RbNaPdP2 (Cmcm) by r²SCAN → volume of the conventional unit cell (Z = 4) 478.4 Å³
CsPuSn2Br8 (P-1) by r2SCAN+rVV10 → unit cell volume (12 atoms) 441.0 Å³
MgMnF4 (C2/c) by HSE06 → unit cell volume (Z = 4) 278.4 Å³
SrMg2Sb2 (P-3m1) by r²SCAN → unit-cell volume (Z = 1) 151.9 Å³
NaFeAs (P4/nmm) by PBE (remark: doubtful) → volume of the conventional unit cell (6 atoms) 106.3 Å³
CoNi2Mn (P2/m) by LDA (remark: doubtful) → unit-cell volume (4 atoms) 40.08 Å³
Bi8O8Te3S (P4/mmm) by MACE-MPA-0 (machine-learned potential) → cell volume 398.6 Å³, number of atoms in the cell 20
Ag2HgSnSTe3 (Cc) by PBEsol → unit cell volume (32 atoms) 971.5 Å³
Ta3SbSe10 (P4mm) by PBEsol → unit cell volume (Z = 1) 598.4 Å³
NbWGe2Si2 (C2/m) by SevenNet-l3i5 (machine-learned potential) → volume of the unit cell (Z = 2) 179.9 Å³
OsIr7Al8 (Pm-3m) by r²SCAN → unit cell volume 214.1 Å³, number of atoms in the cell 16, volume per atom 13.38 Å³
UNiGa (P-62m) by r²SCAN → conventional cell volume (Z = 3) 156.0 Å³, volume per atom 17.33 Å³
ScY3Ag2 (P4/mmm) by MACE-MPA-0 (machine-learned potential) → unit cell volume 155.1 Å³, number of atoms in the cell 6, volume per atom 25.85 Å³
NbN (Fm-3m) by BEEF-vdW → volume of the unit cell 86.88 Å³, number of atoms in the cell 8
TlYI4 (P2/c) by r²SCAN → conventional cell volume 561.6 Å³, number of atoms in the cell 12
Nb2SnB2 (Immm) by r²SCAN → unit cell volume 285.0 Å³, number of atoms in the cell 20
Pd3Sc2Te3 (Imm2) by r2SCAN+rVV10 → cell volume 373.3 Å³, number of atoms in the cell 16
Ba2GeSe4 (P21/m) by PBEsol → conventional cell volume (14 atoms) 419.0 Å³
Ti2VMoC4 (C2/m) by PBEsol → unit cell volume 154.0 Å³, number of formula units Z 2
SnWO5 (Pmc21) by PBEsol → cell volume V (Z = 2) 230.3 Å³, volume per atom 16.45 Å³
zircon ThGeO4 by r2SCAN+rVV10 → unit-cell volume (Z = 4) 342.8 Å³
YMgSi (Pnma) by r²SCAN → unit cell volume 258.8 Å³, number of formula units Z 4, volume per atom 21.57 Å³
Rb2SrPuBr8 (P-1) by r2SCAN+U → unit-cell volume (Z = 1) 469.6 Å³
Ru4Ge3Si (R3) by r²SCAN → unit cell volume (hexagonal axes) 335.5 Å³, number of formula units Z 3
Sc4Ga3N7 (Immm) by PET-OMat-S+D3(BJ) (machine-learned potential) → unit cell volume 295.9 Å³, number of formula units Z 2, volume per atom 10.57 Å³
LiCdTi2Al2Ga2 (Fmm2) by PBEsol → unit-cell volume 1005 Å³, number of formula units Z 8
Ge2Si (Pmn21) by LDA → unit cell volume (12 atoms) 256.5 Å³, volume per atom 21.38 Å³
ScNiCuSn (F-43m) by r²SCAN → cell volume 248.7 Å³, number of formula units Z 4
Y3Zn2CdIn6 (C2/m) by PBEsol → unit cell volume (24 atoms) 532.3 Å³
Sc2IrPd (P4/mmm) by rev-vdW-DF2 → cell volume V 68.60 Å³, number of atoms in the cell 4
K2Cu3PSe (R3m) by HSE06 → conventional cell volume (hexagonal axes) 594.9 Å³, number of atoms in the cell 21
Y2B7C (Pmc21) by r²SCAN → cell volume V (20 atoms) 195.4 Å³